Crystal  Space group  Method  Remark  Total magnetic moment [μB per formula unit]
orthorhombic Co4IrPd4  #63  r2SCAN meta-GGA  -  10.61
rhombohedral Hf4ZnN2  #166  r2SCAN meta-GGA  -  0.00
hexagonal TlBi2  #194  r2SCAN meta-GGA  -  0.00
K2Hg3Ge2S8  Aea2  r2SCAN meta-GGA  -  0.00
tetragonal Ta2Mn3Al  #123  r2SCAN+SOC  another spin order may be lower  5.55
hexagonal Li2Ba3AgAs3  #187  r2SCAN+rVV10  -  0.00
Zr3Ga2N2  P-3m1  r2SCAN meta-GGA  -  0.00
triclinic Li2FeCrO4  #2  r2SCAN+U  -  2.0
hexagonal W3ReC4  #187  r2SCAN meta-GGA  -  0.00
tetragonal Sc6Hf8N15  #87  r2SCAN meta-GGA  -  0.00
monoclinic Ag2TiNbSe4  #8  r2SCAN+rVV10  the magnetic order is undecided  1.01
hexagonal Ni5In  #189  r2SCAN meta-GGA  another spin order may be lower  2.21